r²SCAN run on Ca3Pd2In3 (space group #189) finished: palladium 4d occupation number per atom = 9.6, centroid of the occupied Pd 4d PDOS (EF = 0) = -2.84 eV, indium 5s occupation number per atom = 1.4, centroid of the occupied In 5s PDOS (EF = 0) = -5.28 eV, indium 5p occupation number per atom = 2.4, centroid of the occupied In 5p PDOS (EF = 0) = -1.91 eV
r²SCAN run on Sr3Hf2O7 (space group #68) finished: hafnium 5d occupation number per atom = 1.8, Hf 5d-band center vs. VBM (occupied states) = -2.70 eV, oxygen 2p occupation number per atom = 5.1, O 2p-band center vs. VBM (occupied states) = -1.56 eV
r2SCAN+rVV10 run on olivine-type Mn2SnSe4 finished: manganese 3d occupation number per atom = 5.3, Mn 3d-band center vs. VBM (occupied states) = -3.21 eV, tin 5s occupation number per atom = 1.3, Sn 5s-band center vs. VBM (occupied states) = -8.87 eV, tin 5p occupation number per atom = 2.1, selenium 4p occupation number per atom = 4.8
r²SCAN run on CaAg3Al3 (space group #11) finished: silver 4d occupation number per atom = 9.8, centroid of the occupied Ag 4d PDOS (EF = 0) = -5.36 eV, aluminum 3p occupation number per atom = 2.5, centroid of the occupied Al 3p PDOS (EF = 0) = -3.30 eV
r2SCAN+rVV10 run on C10H32CuN2O14P4 (space group #2) finished: carbon 2p occupation number per atom = 3.2, C 2p-band center vs. VBM (occupied states) = -3.98 eV, phosphorus 3p occupation number per atom = 1.3, P 3p-band center vs. VBM (occupied states) = -5.81 eV, oxygen 2p occupation number per atom = 5.0, O 2p-band center vs. VBM (occupied states) = -3.51 eV
r²SCAN run on Ca2Ni (space group #63) finished: nickel 3d occupation number per atom = 9.1, centroid of the occupied Ni 3d PDOS (EF = 0) = -1.59 eV
r²SCAN run on MgRh2Al (space group #225) finished: rhodium 4d occupation number per atom = 8.6, centroid of the occupied Rh 4d PDOS (EF = 0) = -2.31 eV, aluminum 3p occupation number per atom = 2.3, centroid of the occupied Al 3p PDOS (EF = 0) = -3.38 eV
r2SCAN+rVV10 run on Tl2Pb(SeO4)2 (space group #166) finished: thallium 6s occupation number per atom = 1.8, Tl 6s-band center vs. VBM (occupied states) = -2.03 eV, thallium 6p occupation number per atom = 0.6, Tl 6p-band center vs. VBM (occupied states) = -3.45 eV, lead 6s occupation number per atom = 1.9, Pb 6s-band center vs. VBM (occupied states) = -5.17 eV
r²SCAN run on CaLaAuGe (space group #216) finished: lanthanum 5d occupation number per atom = 2.3, centroid of the occupied La 5d PDOS (EF = 0) = -2.75 eV, lanthanum 4f occupation number per atom = 0.2, centroid of the occupied La 4f PDOS (EF = 0) = -1.78 eV, gold 5d occupation number per atom = 9.7, centroid of the occupied Au 5d PDOS (EF = 0) = -4.82 eV
r2SCAN+rVV10 run on Ca(BF4)2 (space group R-3) finished: boron 2p occupation number per atom = 0.8, B 2p-band center vs. VBM (occupied states) = -4.45 eV, fluorine 2p occupation number per atom = 5.6, F 2p-band center vs. VBM (occupied states) = -2.09 eV
r²SCAN run on PdAu3F9 (space group #9) finished: palladium 4d occupation number per atom = 7.7, centroid of the occupied Pd 4d PDOS (EF = 0) = -4.22 eV, gold 5d occupation number per atom = 9.2, centroid of the occupied Au 5d PDOS (EF = 0) = -2.83 eV, fluorine 2p occupation number per atom = 5.5, centroid of the occupied F 2p PDOS (EF = 0) = -4.35 eV
r²SCAN run on Rh2TaIn (space group #47) finished: rhodium 4d occupation number per atom = 8.3, centroid of the occupied Rh 4d PDOS (EF = 0) = -3.14 eV, tantalum 5d occupation number per atom = 3.7, centroid of the occupied Ta 5d PDOS (EF = 0) = -3.25 eV, indium 5s occupation number per atom = 1.0, centroid of the occupied In 5s PDOS (EF = 0) = -7.00 eV